Calculated properties

lithium gallium sulfide in Pna21
functional: DFT (r2SCAN)
remark: signs depend on the cell's orientation
piezoelectric polarisation per unit strain, e15: -0.14 C/m²
piezoelectric polarisation per unit strain, e24: -0.09 C/m²
piezoelectric polarisation per unit strain, e31: -0.12 C/m²
piezoelectric polarisation per unit strain, e32: -0.17 C/m²
piezoelectric polarisation per unit strain, e33: 0.24 C/m²

Pb5S2SeTe2 in I4mm, under biaxial strain of +1% in the (110) plane
functional: DFT (PBEsol)
electron band mass: 0.40 m0

Mg4HfN4 in R-3m
functional: DFT (r2SCAN)
ΔEf: -1.14 eV atom⁻¹

Ta2NbIn in P4/mmm
functional: DFT (r2SCAN)
ωp: 3.67 eV
root-mean-square Fermi velocity: 4.64 ×10⁵ m/s
ρλ: 18.7 ×10⁻¹⁶ Ω m²
smallest principal plasma frequency: 3.35 eV
highest plasma frequency ωp in any direction: 4.25 eV
resistivity × MFP along the best axis: 13.9 ×10⁻¹⁶ Ω m²

Sc2Pt4GeSi in Amm2
functional: DFT (r2SCAN)
unscreened plasma energy of the conduction electrons: 3.72 eV
minimum Drude plasma frequency over polarization directions: 2.72 eV
lowest-energy plasmon: 16.80 eV
solar absorptivity of the opaque material: 51 %
visible light transmission (VLT) through a 10 nm film: 20 %
spectral width of the hyperbolic regime: 0.19 eV

C14H10O5 in P-1
functional: hybrid DFT (HSE06)
calculated smallest direct gap: 4.02 eV
calculated band gap including spin-orbit coupling: 3.97 eV

La2InSb4 in P-4m2
functional: r2SCAN+rVV10
In 5p orbital occupancy per atom: 1.9
Sb 5s orbital occupancy per atom: 1.6
occupied Sb 5s band centre relative to EF: -9.46 eV
Sb 5p orbital occupancy per atom: 3.4
occupied Sb 5p band centre relative to EF: -2.76 eV

BaMnC in P4/nmm
functional: r2SCAN+rVV10
elastic shear modulus: 20.7 GPa
elastic modulus (E): 55.5 GPa
Poisson's ratio ν: 0.34
mass density: 5.55 g/cm^3
bulk modulus: 52.9 GPa
universal anisotropy index A^U: 35

Ca3Pt6Al2 in Im-3m
functional: DFT (r2SCAN)
dNN(Pt–Al): 2.55 angstrom
dNN(Ca–Pt): 3.04 angstrom

RbB3H8 in Cmcm
functional: DFT (r2SCAN)
electron band mass: 1.30 m0

BaSi4O9 in P321
functional: DFT (r2SCAN)
mean CLTE (1000 K): 6.6 ppm/K
mean CLTE (1300 K): 6.8 ppm/K

Ti3TaS8 in R-3m
functional: r2SCAN+rVV10
average Bader charge of Ti: 1.83 e
average Bader charge of Ta: 2.13 e
average Bader charge of S: -0.95 e

Ca2GaGe2 in P4/mbm
functional: DFT (r2SCAN)
resistivity–mean free path product along the worst axis: 22.9 ×10⁻¹⁶ Ω m²

C14H15N3O5S2 in P1
functional: r2SCAN+rVV10
N 2p orbital occupancy per atom: 3.3
VBM-referenced center of mass of the occupied N 2p partial DOS: -6.09 eV
S 3p orbital occupancy per atom: 2.7
VBM-referenced center of mass of the occupied S 3p partial DOS: -3.69 eV

AgTa4S8 in Pm
functional: r2SCAN+rVV10
elastic tensor component C11: 206 GPa
elastic tensor component C12: 59.5 GPa
elastic tensor component C13: 15.8 GPa
elastic tensor component C22: 202 GPa
elastic tensor component C23: 16.7 GPa
elastic tensor component C33: 70.8 GPa

LaTa3O9 (001) surface in Pnma, 2 Ta termination above O, from the bulk band edges
functional: DFT (r2SCAN)
surface ionization potential (IP): 5.94 eV

Mg2Co3O8 in P-1
functional: r2SCAN+U shifted to the HSE06 gap
refractive index extrapolated to infinite wavelength: 2.57
ε_inf: 6.60
refractive index at a wavelength of 589 nm: 2.89
zero-frequency electronic birefringence Δn(0): 0.359
Δn at 589 nm: 0.563
threshold energy for direct absorption of 1 per micrometer: 2.55 eV

MgSc3GeN5 in Cmc21
functional: DFT (r2SCAN)
ΔEf: -1.52 eV atom⁻¹

Na2Zn3SnAs4 in Cm
functional: DFT (r2SCAN)
ΔEf: -0.41 eV atom⁻¹

Au2BrI in P-421m, ε_[110] = -0.5%, uniaxial
functional: rVV10
mean atomic volume: 30.4 Å3/atom

Mo3CAs in Cmcm, +1.5% biaxial strain in the (001) plane
functional: MS1
density of electronic states g(E) within roughly 0.2 eV on either side of the Fermi level: 0.760 states/eV per atom

weberite-type Gd3NbO7 in Cmcm
functional: DFT (r2SCAN)
remark: has imaginary modes; without LO-TO splitting
highest optical phonon frequency at Γ: 878 cm-1

barium triflate in C2/c
functional: r2SCAN+rVV10
average Bader charge of Ba: 1.75 e
average Bader charge of C: 1.88 e
average Bader charge of S: 3.45 e
average Bader charge of O: -1.41 e
average Bader charge of F: -0.66 e

Ag3In2GaO6 in C2/m
functional: DFT (PBEsol)
shear sound speed (polycrystalline): 2.258 km/s
elastic Debye temperature θD: 317.1 K